When tetragonal Sc-Fe-Pt compound Sc4FePt3 in P4/mmm, #123 is calculated with r2SCAN meta-GGA, the unscreened plasma frequency is 5.66 eV, the Fermi-surface rms average of v_F is 5.59 ×10⁵ m/s, the ρ_0λ product is 9.96 ×10⁻¹⁶ Ω m², the minimum plasma frequency is 4.72 eV, the largest principal plasma frequency is 6.08 eV and the ρλ product along the best axis is 8.18 ×10⁻¹⁶ Ω m².
We ran r2SCAN meta-GGA on tetragonal La2AsBi in P4/mmm, #123 and found that its ΔE relative to the R-3m configuration is 51.93 meV atom⁻¹.
We ran r2SCAN meta-GGA on monoclinic sodium yttrium plutonium sulfide (NaYPu2S4) in P2/m, #10 and found that its NN Y–S separation is 2.76 angstrom, its NN Na–S separation is 2.80 angstrom and its NN Pu–S separation is 2.81 angstrom.
We ran r2SCAN+U on Ca2MnTaO6 in P21/m (at 600 K) and found that its κ_L ∥ a (within one 100 nm grain) is 2.3 W/m-K, its κ_L ∥ b (within one 100 nm grain) is 2.9 W/m-K and its intragrain lattice thermal conductivity along c for a grain size of 100 nm is 2.2 W/m-K.
We ran DFT-LDA on Sr2BN2Cl in R-3m (remark: doubtful) and found that its hole effective mass (harmonic mean over directions) is 3.457 m0.
We ran r2SCAN meta-GGA on monoclinic Co-Ni-Ir compound CoNi2Ir3 in C2/m, #12 and found that its average QTAIM atomic volume of Co is 10.0 Å^3, its average QTAIM atomic volume of Ni is 10.4 Å^3 and its average QTAIM atomic volume of Ir is 15.3 Å^3.
When orthorhombic Th-Al compound Th2Al7 in Pbam, #55 is calculated with r2SCAN meta-GGA, the density of states at the Fermi level is 0.38 per eV per atom.
We ran rev-vdW-DF2 on trigonal Ta2CTe2 in P-3c1, #165 and found that its interlayer sliding barrier is 0.13 meV Å⁻² and its sliding barrier ΔE_slide (larger value if there are two inequivalent gaps) is 0.13 meV Å⁻².
We ran HSE06 hybrid DFT on hexagonal zirconium copper arsenide (Zr2CuAs2) in P63/mmc, #194 and found that its E_f is -0.94 eV atom⁻¹.
We ran r2SCAN meta-GGA on tetragonal Ni-Co-Al-Ru compound Ni6Co8AlRu in I4/mmm, #139 (remark: doubtful) and found that its average volume per atom is 11.1 Å³ per atom.
When monoclinic Ca-Sc-Ga compound CaSc5Ga6 in C2/m, #12 is calculated with r2SCAN meta-GGA, the average volume per atom is 19.4 Å³ per atom.
When orthorhombic zinc indium oxide (ZnIn2O4) in Pnma, #62 is calculated with r2SCAN meta-GGA, the √⟨u²⟩ per Cartesian component for Zn at 0 K is 0.045 angstrom, the √⟨u²⟩ per Cartesian component for In at 0 K is 0.034 angstrom and the √⟨u²⟩ per Cartesian component for O at 0 K is 0.056 angstrom.
When orthorhombic potassium gadolinium mercury sulfide (KGdHgS3) in Cmcm, #63 is calculated with r2SCAN+rVV10, the E_f is -1.46 eV atom⁻¹.
We ran r2SCAN+rVV10 on amorphous silicon aluminum lanthanum oxide (Al/(Si+Al+La) = 0.36, La/(Si+Al+La) = 0.24) (remark: a learned potential made the glass) and found that its harmonic vibrational heat capacity per unit mass at 100 K is 0.212 kJ/(kg K), its harmonic vibrational heat capacity per unit mass at 150 K is 0.322 kJ/(kg K), its harmonic vibrational heat capacity per unit mass at 200 K is 0.413 kJ/(kg K), its harmonic vibrational heat capacity per unit mass at 250 K is 0.486 kJ/(kg K), its harmonic vibrational heat capacity per unit mass at 300 K is 0.546 kJ/(kg K) and its harmonic vibrational heat capacity per unit mass at 400 K is 0.631 kJ/(kg K).
We ran r2SCAN meta-GGA on orthorhombic Ba-Ca-Cu compound BaCaCu10 in Pmmm, #47 and found that its optical reflectivity R at 450 nm is 53 %, its optical reflectivity R at 550 nm is 58 %, its optical reflectivity R at 633 nm is 64 % and its optical reflectivity R at 650 nm is 66 %.
When tetragonal manganese platinum antimonide (Mn2Pt9Sb) in P4/mmm, #123 is calculated with r2SCAN meta-GGA, the average QTAIM atomic volume of Mn is 9.6 Å^3, the average QTAIM atomic volume of Pt is 16.9 Å^3 and the average QTAIM atomic volume of Sb is 15.0 Å^3.